Computed values

Formula; Symmetry; System; Method; Remark; Result
CaCo2(PO4)2; C2/c; -; r2SCAN+U; -; "hole effective mass at 6° from the c axis 1.9 m₀; m_h at 6° to the (100) plane normal 9.4 m₀; effective mass of holes in the b direction 12 m₀"
AcGe₂IrRu; No. 119; -; r²SCAN; -; "L* (CIELAB colour) 72; color coordinate a* -2; CIE b* 2; colour coordinate C* (CIELAB) 3"
AuFe₆Pd₁₂; No. 148; -; r²SCAN; -; "magnetisation μ_0M 0.99 T; DOS spin polarization at E_F -56 %"
GaPtScSi; No. 38; -; r²SCAN; -; "absorptive part of the interband relative permittivity at 0.5 eV 34; absorptive part of the interband relative permittivity at 0.75 eV 24; absorptive part of the interband relative permittivity at 1 eV 24; absorptive part of the interband relative permittivity at 1.25 eV 25; absorptive part of the interband relative permittivity at 1.5 eV 26; absorptive part of the interband relative permittivity at 2 eV 25"
InAl3P2Sb2; Cm; -2% biaxial strain in the (001) plane; GGA-PBEsol; -; wavenumber of the lowest-lying optical phonon at the Brillouin zone centre (negative if imaginary) 43.87 cm-1
Ge₂HfRu₃SiZr₂; No. 38; -; r²SCAN; -; mean nearest-neighbour (NN) distance of zirconium for a coordination number of 11 2.899 Å
HoInRh; No. 189; -; r²SCAN; -; density of states at the Fermi energy 0.58 per eV per atom
Cr₈MoV₂; No. 12; -; r²SCAN; -; density of states at the Fermi energy 0.49 per eV per atom
Sn₂YZn₂; No. 63; -; r²SCAN; -; "spectral width of the hyperbolic regime 0.00 eV; mean imaginary dielectric constant ε₂ due to interband transitions at wavelengths of 800 to 2500 nm 49"
Pt(111) on a GdVO₄(100) substrate; -; -; r2SCAN+rVV10; this method failed a lab check: work of separation; work of separation 0.911 J/m2
Ga₃O₁₄SbSi₂Sr₃; No. 150; tin atom occupying a gallium lattice site, growth conditions giving the lowest defect formation energy; r2SCAN with HSE06 band edges; -; formation energy for E_F in the middle of the band gap -0.24 eV
In4NSb3; P3m1; -; r²SCAN; without LO-TO splitting; highest-frequency Γ mode without LO–TO splitting 502 cm-1
CaNb₂O₈Ta; No. 65; -; HSE; -; computed minimum direct band gap 0.68 eV
Ca₂FSb; No. 64; (001) facet, terminated by a half-occupied layer of Ca, with F beneath; r2SCAN+rVV10; -; displacement of surface calcium atoms away from the middle of the slab -0.42 Å
Mo₃Nb₂Ti; No. 123; (110) facet, 9.0 Å thin film; HSE; -; work function φ 4.58 eV
BaNiSi₃; No. 63; -; r²SCAN; -; "450 nm reflectance 51 %; 550 nm reflectance 49 %; 633 nm reflectance 54 %; 650 nm reflectance 54 %"